DFT results

[r2SCAN meta-GGA] BaGeTeO6 (space group No. 188): unit cell volume (Z = 2) = 263.5 Å³, volume per atom = 14.64 Å³